Compound	Symmetry	System	Method	Remark	Result
AgAlP2S6	C2, no. 5	mobile electrons	r²SCAN + spin-orbit coupling	-	highest power factor over relaxation time (with a coefficient of at least 100 microvolt per K, 300 K) 2.7 ×10¹⁰ W/(m K² s)
K3VO(CO3)(O2)2	Cm, no. 8	p-type transport	HSE06 + spin-orbit coupling	The holes are so heavy that they may hop rather than move in bands, which the calculation assumes	highest power factor over relaxation time (300 K) 2.6 ×10¹⁰ W/(m K² s); highest power factor over relaxation time (600 K) 1.6 ×10¹⁰ W/(m K² s); highest power factor over relaxation time (900 K) 1.5 ×10¹⁰ W/(m K² s)
LaYO2(O2)	Cm	holes	HSE06 + spin-orbit coupling	-	highest power factor over relaxation time (300 K) 24 ×10¹⁰ W/(m K² s); highest power factor over relaxation time (600 K) 37 ×10¹⁰ W/(m K² s); highest power factor over relaxation time (900 K) 41 ×10¹⁰ W/(m K² s)
Zn2GeS4	I-42m, no. 121	mobile electrons	r²SCAN + spin-orbit coupling	-	highest power factor over relaxation time (300 K) 11 ×10¹⁰ W/(m K² s); highest power factor over relaxation time (600 K) 29 ×10¹⁰ W/(m K² s); highest power factor over relaxation time (900 K) 41 ×10¹⁰ W/(m K² s)
barium tetragermanate-type BaSi4O9	P321, no. 150	mobile electrons	HSE06 + spin-orbit coupling	-	highest power factor over relaxation time (with a coefficient of at least 100 microvolt per K, 600 K) 11 ×10¹⁰ W/(m K² s); highest power factor over relaxation time (with a coefficient of at least 100 microvolt per K, 900 K) 23 ×10¹⁰ W/(m K² s)
Zn2PdO4	Imma, no. 74	mobile electrons	r²SCAN + spin-orbit coupling	The undoped crystal's own electrons and holes change the coefficient by 10 μV/K or more up to 10¹⁸ per cm³ at 300 K, up to 10¹⁹ at 600 K and up to 10²⁰ at 900 K, and the second set's often at heavier doping and lower temperature too. Those values hang on the gap, and on giving electrons and holes the same relaxation time. r2SCAN usually makes a gap too narrow. HSE06 gives these bands a gap of 1.53 eV	highest power factor over relaxation time (300 K) 15 ×10¹⁰ W/(m K² s); highest power factor over relaxation time (600 K) 44 ×10¹⁰ W/(m K² s); highest power factor over relaxation time (900 K) 67 ×10¹⁰ W/(m K² s)
MgV2O6 (magnesium metavanadate)	C2/c, no. 15	p-type transport	r²SCAN + spin-orbit coupling	-	highest power factor over relaxation time (300 K) 10 ×10¹⁰ W/(m K² s); highest power factor over relaxation time (600 K) 16 ×10¹⁰ W/(m K² s); highest power factor over relaxation time (900 K) 19 ×10¹⁰ W/(m K² s)
TiFeCoAl	F-43m	electrons	HSE06 + spin-orbit coupling	-	highest power factor over relaxation time (300 K) 39 ×10¹⁰ W/(m K² s); highest power factor over relaxation time (600 K) 82 ×10¹⁰ W/(m K² s); highest power factor over relaxation time (900 K) 110 ×10¹⁰ W/(m K² s)
PbTi2O5	Pmmn	holes	HSE06 + spin-orbit coupling	-	highest power factor over relaxation time (300 K) 10 ×10¹⁰ W/(m K² s); highest power factor over relaxation time (600 K) 22 ×10¹⁰ W/(m K² s); highest power factor over relaxation time (900 K) 30 ×10¹⁰ W/(m K² s)
Li16Ta2ON8	R-3, no. 148	mobile electrons	r²SCAN + spin-orbit coupling	-	highest power factor over relaxation time (300 K) 12 ×10¹⁰ W/(m K² s); highest power factor over relaxation time (600 K) 27 ×10¹⁰ W/(m K² s); highest power factor over relaxation time (900 K) 37 ×10¹⁰ W/(m K² s)
Zn2SnSiAs4	I-4, no. 82	p-type transport	r²SCAN + spin-orbit coupling	The undoped crystal's own electrons and holes change the coefficient by 10 μV/K or more up to 10¹⁸ per cm³ at 900 K, and the second set's often at heavier doping and lower temperature too. Those values hang on the gap, and on giving electrons and holes the same relaxation time. r2SCAN usually makes a gap too narrow. HSE06 gives these bands a gap of 1.31 eV	highest power factor over relaxation time (with a coefficient of at least 100 microvolt per K, 300 K) 8.1 ×10¹⁰ W/(m K² s); highest power factor over relaxation time (with a coefficient of at least 100 microvolt per K, 600 K) 35 ×10¹⁰ W/(m K² s)
Ag2TiTeO6	R3, no. 146	mobile electrons	r²SCAN + spin-orbit coupling	-	highest power factor over relaxation time (with a coefficient of at least 100 microvolt per K, 300 K) 3.4 ×10¹⁰ W/(m K² s)
LiNb3O8 (lithium triniobate)	Cmcm, no. 63	p-type transport	HSE06 + spin-orbit coupling	The holes are so heavy that they may hop rather than move in bands, which the calculation assumes	highest power factor over relaxation time (300 K) 10 ×10¹⁰ W/(m K² s); highest power factor over relaxation time (600 K) 16 ×10¹⁰ W/(m K² s); highest power factor over relaxation time (900 K) 18 ×10¹⁰ W/(m K² s)
LiErO2	P21/c	electrons	r²SCAN + spin-orbit coupling	-	highest power factor over relaxation time (300 K) 2.9 ×10¹⁰ W/(m K² s); highest power factor over relaxation time (600 K) 7.9 ×10¹⁰ W/(m K² s); highest power factor over relaxation time (900 K) 14 ×10¹⁰ W/(m K² s)
AuAsO3	C2/m, no. 12	mobile electrons	HSE06 + spin-orbit coupling	-	highest power factor over relaxation time (300 K) 2.8 ×10¹⁰ W/(m K² s); highest power factor over relaxation time (600 K) 7.5 ×10¹⁰ W/(m K² s); highest power factor over relaxation time (900 K) 14 ×10¹⁰ W/(m K² s)
BaSr2Hf2O7	I4/mmm, no. 139	p-type transport	r²SCAN + spin-orbit coupling	-	highest power factor over relaxation time (300 K) 12 ×10¹⁰ W/(m K² s); highest power factor over relaxation time (600 K) 28 ×10¹⁰ W/(m K² s); highest power factor over relaxation time (900 K) 35 ×10¹⁰ W/(m K² s)
Sr2Zn(OH)6 (strontium hexahydroxozincate)	P2_1/c, no. 14	p-type transport	HSE06 + spin-orbit coupling	-	highest power factor over relaxation time (300 K) 7.6 ×10¹⁰ W/(m K² s)
InAlO3	P63/mmc	electrons	HSE06 + spin-orbit coupling	-	highest power factor over relaxation time (300 K) 2.2 ×10¹⁰ W/(m K² s); highest power factor over relaxation time (600 K) 6.2 ×10¹⁰ W/(m K² s); highest power factor over relaxation time (900 K) 12 ×10¹⁰ W/(m K² s)
AgAlGeSe4	I-4	holes	HSE06 + spin-orbit coupling	-	highest power factor over relaxation time (300 K) 37 ×10¹⁰ W/(m K² s); highest power factor over relaxation time (600 K) 51 ×10¹⁰ W/(m K² s); highest power factor over relaxation time (900 K) 53 ×10¹⁰ W/(m K² s)
BiCuO3	Pnma, no. 62	mobile electrons	HSE06 + spin-orbit coupling	-	highest power factor over relaxation time (300 K) 15 ×10¹⁰ W/(m K² s); highest power factor over relaxation time (600 K) 31 ×10¹⁰ W/(m K² s); highest power factor over relaxation time (900 K) 40 ×10¹⁰ W/(m K² s)
CaZrV2O8	I-4m2, no. 119	p-type transport	r²SCAN + spin-orbit coupling	-	highest power factor over relaxation time (300 K) 13 ×10¹⁰ W/(m K² s); highest power factor over relaxation time (600 K) 31 ×10¹⁰ W/(m K² s); highest power factor over relaxation time (900 K) 41 ×10¹⁰ W/(m K² s)
Ga2Te5 (digallium pentatelluride)	Cc, no. 9	mobile electrons	HSE06 + spin-orbit coupling	-	highest power factor over relaxation time (300 K) 15 ×10¹⁰ W/(m K² s); highest power factor over relaxation time (600 K) 26 ×10¹⁰ W/(m K² s); highest power factor over relaxation time (900 K) 34 ×10¹⁰ W/(m K² s)
2H-tungsten(IV) sulfide	P6_3/mmc, no. 194	mobile electrons	r²SCAN + spin-orbit coupling	The undoped crystal's own electrons and holes change the coefficient by 10 μV/K or more up to 10¹⁸ per cm³ at 900 K, and the second set's often at heavier doping and lower temperature too. Those values hang on the gap, and on giving electrons and holes the same relaxation time. r2SCAN usually makes a gap too narrow. HSE06 gives these bands a gap of 1.51 eV	highest power factor over relaxation time (300 K) 24 ×10¹⁰ W/(m K² s); highest power factor over relaxation time (600 K) 66 ×10¹⁰ W/(m K² s); highest power factor over relaxation time (900 K) 100 ×10¹⁰ W/(m K² s)
AgH3C5O3S	P-1, no. 2	mobile electrons	r²SCAN + spin-orbit coupling	The electrons are so heavy that they may hop rather than move in bands, which the calculation assumes	highest power factor over relaxation time (300 K) 4.0 ×10¹⁰ W/(m K² s); highest power factor over relaxation time (600 K) 3.3 ×10¹⁰ W/(m K² s); highest power factor over relaxation time (900 K) 2.5 ×10¹⁰ W/(m K² s)
BeSnAsP	Cc, no. 9	p-type transport	HSE06 + spin-orbit coupling	-	highest power factor over relaxation time (300 K) 7.0 ×10¹⁰ W/(m K² s); highest power factor over relaxation time (600 K) 26 ×10¹⁰ W/(m K² s); highest power factor over relaxation time (900 K) 54 ×10¹⁰ W/(m K² s)
Ba4InTaO8	Cmmm, no. 65	mobile electrons	r²SCAN + spin-orbit coupling	-	highest power factor over relaxation time (with a coefficient of at least 100 microvolt per K, 300 K) 6.8 ×10¹⁰ W/(m K² s)
Ag2CrO4 (disilver chromate)	Fd-3m, no. 227	p-type transport	r²SCAN + spin-orbit coupling	The undoped crystal's own electrons and holes change the coefficient by 10 μV/K or more up to 10¹⁸ per cm³ at 900 K, and the second set's often at heavier doping and lower temperature too. Those values hang on the gap, and on giving electrons and holes the same relaxation time. r2SCAN usually makes a gap too narrow. HSE06 gives these bands a gap of 2.42 eV	highest power factor over relaxation time (300 K) 14 ×10¹⁰ W/(m K² s); highest power factor over relaxation time (600 K) 34 ×10¹⁰ W/(m K² s); highest power factor over relaxation time (900 K) 42 ×10¹⁰ W/(m K² s)
Pb3Mg3(TeO6)(PO4)2	P321	holes	r²SCAN + spin-orbit coupling	-	highest power factor over relaxation time (300 K) 7.3 ×10¹⁰ W/(m K² s); highest power factor over relaxation time (600 K) 9.8 ×10¹⁰ W/(m K² s); highest power factor over relaxation time (900 K) 9.8 ×10¹⁰ W/(m K² s)
chalcopyrite GaAlAs2	I-42d, no. 122	p-type transport	r²SCAN + spin-orbit coupling	-	highest power factor over relaxation time (with a coefficient of at least 100 microvolt per K, 300 K) 7.4 ×10¹⁰ W/(m K² s); highest power factor over relaxation time (with a coefficient of at least 100 microvolt per K, 600 K) 33 ×10¹⁰ W/(m K² s)
alpha-strontium monoaluminate	-	p-type transport	HSE06 + spin-orbit coupling	The holes are so heavy that they may hop rather than move in bands, which the calculation assumes	highest power factor over relaxation time (300 K) 4.9 ×10¹⁰ W/(m K² s); highest power factor over relaxation time (600 K) 6.2 ×10¹⁰ W/(m K² s); highest power factor over relaxation time (900 K) 7.1 ×10¹⁰ W/(m K² s)
YBi2O4Cl	P4/mmm, no. 123	p-type transport	HSE06 + spin-orbit coupling	-	highest power factor over relaxation time (300 K) 9.6 ×10¹⁰ W/(m K² s); highest power factor over relaxation time (600 K) 29 ×10¹⁰ W/(m K² s); highest power factor over relaxation time (900 K) 46 ×10¹⁰ W/(m K² s)
InGa3As4	P-43m, no. 215	p-type transport	HSE06 + spin-orbit coupling	-	highest power factor over relaxation time (300 K) 6.8 ×10¹⁰ W/(m K² s); highest power factor over relaxation time (600 K) 25 ×10¹⁰ W/(m K² s); highest power factor over relaxation time (900 K) 51 ×10¹⁰ W/(m K² s)